Cu6AlGe (Pmm2) was studied in r2SCAN meta-GGA, where its interband contribution to ε2 at 3 eV equals 10 and its interband contribution to ε2 at 5 eV equals 7.4.

Within r2SCAN meta-GGA, Y3Mg3Ir2Zn (P-62m) is found to have an interband contribution to ε2 at 0.5 eV of 100, an interband contribution to ε2 at 0.75 eV of 43, an interband contribution to ε2 at 1 eV of 41, an interband contribution to ε2 at 1.25 eV of 30, an interband contribution to ε2 at 1.5 eV of 27 and an interband contribution to ε2 at 2 eV of 19.

Within r2SCAN meta-GGA, NbMnIrGa (F-43m, No. 216) is found to have an interband contribution to ε2 at 3 eV of 22 and an interband contribution to ε2 at 5 eV of 14.

Within r2SCAN meta-GGA, ScTaFeCo (F-43m, No. 216) is found to have an interband contribution to ε2 at 3 eV of 20 and an interband contribution to ε2 at 5 eV of 12.

Within r2SCAN meta-GGA, BaYSi4 (Pbam, No. 55) is found to have an interband contribution to ε2 at 0.5 eV of 109, an interband contribution to ε2 at 0.75 eV of 59, an interband contribution to ε2 at 1 eV of 39, an interband contribution to ε2 at 1.25 eV of 28, an interband contribution to ε2 at 1.5 eV of 21 and an interband contribution to ε2 at 2 eV of 14.